At the PET-OMat-S (machine-learned potential) level, As1 Ge5 Ta3 (C2) shows a cell volume (18 atoms) of 298.2 Å³.
At the DFT-PBEsol level, Ge1 Ir1 Zn2 (P63/mmc) shows a unit cell volume (8 atoms) of 121.8 Å³.
At the DFT-r2SCAN level, UPdSb2 (P4/nmm) shows a unit cell volume of 186.2 Å³, a number of formula units Z of 2 and a volume per atom of 23.28 Å³.
According to MACE-MPA-0 (machine-learned potential), Al1 O6 Ru1 Sr2 (Fm-3m) (remark: not the ground state) has a volume of the conventional unit cell of 471.4 Å³ and a number of atoms in the cell of 40.
According to DFT-PBEsol, ZnTe (F-43m) has a cell volume of 223.9 Å³, a number of atoms in the cell of 8 and a volume per atom of 27.98 Å³.
According to DFT-r2SCAN, antifluorite Rb2O has a unit-cell volume of 308.8 Å³ and a number of atoms in the cell of 12.
According to DFT-PBEsol, Zr2GeSi3 (C2) has a cell volume V of 198.6 Å³ and a number of formula units Z of 2.
According to WC, Sr4SSe3 (Pmmm) has a volume of the conventional unit cell of 232.9 Å³ and a number of formula units Z of 1.